DFT-r2SCAN run on Rh2AsO6 (space group P4_2/mnm) finished: mean local plus induced spin moment per Rh atom = 0.47 μB
DFT-r2SCAN run on Pr2Pd2Cd (space group P4/mbm) (remark: metallic, and in good metals electrons carry most of the heat) finished: B/G ratio = 2.82, longitudinal sound velocity vL = 3.69 km/s, transverse wave speed cT = 1.81 km/s, Debye-averaged speed of sound = 2.03 km/s, ΘD = 209 K, κL,min = 0.49 W/mK
DFT-r2SCAN run on Fe3Ga2 (space group R-3m) finished: Bader partial charge averaged over Fe sites = 0.03 e, Bader partial charge averaged over Ga sites = -0.05 e
r²SCAN+rVV10 run on Na2GeP2 (space group Ibam) finished: magnetization M = 0.00 μB per atom
LDA (VWN) run on TiSi (space group Cmmm) finished: DOS near EF (about ±0.2 eV) = 0.588 states/eV per atom, average Fermi velocity = 4.331 10⁵ m/s
DFT-r2SCAN run on Sn2NiSr (space group Pnma) finished: minimum nickel–tin bond distance d_min = 2.50 Å, minimum strontium–tin bond distance d_min = 3.43 Å
DFT (LDA) run on NiTa3W2 (space group P4/mmm), +6.75% shear deformation between [001] and [100] finished: DOS near EF (about ±0.2 eV) = 0.922 states/eV per atom, energy difference ΔE with respect to the unstrained lattice = 17.53 meV/atom, shearing stress (τ) = 5.438 GPa
DFT-r2SCAN run on (103)-oriented β-K2SO4-type Tl2SeO4 surface finished: E_surf = 0.16 J/m2
r²SCAN+rVV10 run on amorphous germanium-antimony-selenium-sulfur (10 at.% Ge, 28 at.% Sb, 52 at.% Se and 10 at.% S) (remark: a learned potential made the glass) finished: ⟨Z*⟩ of Ge = 2.58 e, ⟨Z*⟩ of S = -1.96 e, ⟨Z*⟩ of Sb = 3.01 e, ⟨Z*⟩ of Se = -1.77 e
r²SCAN with HSE06 band edges run on α-MgSO4, O_i finished: E_ZPL (hole capture, initial charge -2) = 4.02 eV, Franck-Condon shift dFC for capture of a hole by a center of charge -2 = 1.61 eV, luminescence band maximum for radiative capture of a hole by the defect with charge -2 = 2.41 eV, PL FWHM (300 K, hole capture, initial charge -2) = 0.80 eV
r²SCAN+rVV10 run on C2/c SnNb2O6(100) on P21 HfZrO4(10-2) [ferroelectric hafnia (210)] finished: separation work = 0.78 J/m2, d_min (film–substrate) = 2.09 Å, interface dipole Δ = -0.55 eV
r²SCAN+rVV10 with HSE06 band edges run on CaSe(100) (Fm-3m)/Ca2AsI(10-14) (R-3m) heterostructure finished: barrier height for holes going from the film to the substrate = -0.799 eV, barrier height for electrons going from the substrate to the film = -0.0574 eV
r²SCAN+rVV10 run on I4/m Zr5Te4(110) on Im-3m K(100) finished: separation work = 0.510 J/m2, d_min (film–substrate) = 3.28 Å, ΔΦ (film relative to the substrate) = 1.32 eV
DFT-r2SCAN run on Os2Eu2Si2B (space group C2/m) finished: DOS(EF) (with SOC) = 1.15 per eV per atom
DFT-HSE06 run on Sr2PO3N (space group Pnma), S_N finished: E(+/−) - E_VBM = 3.62 eV, E_CBM - E(+/−) = 1.63 eV
r²SCAN+rVV10 run on C32H26Mn2N4O10 (space group P-1) finished: C45 = -3.1 GPa, C46 = -6.1 GPa, C56 = 4.5 GPa